{"formula": "Mo5 S36 Se6 W4", "sg": "No. 143", "case": "(0001) surface, against: water", "xc": "HSE06, as a correction to r2SCAN+rVV10", "remark": "about 0.4 eV more on a face of like energy", "E_vac − E_VBM (HSE06) [eV]": 5.77, "surface HSE06 electron affinity [eV]": 3.47}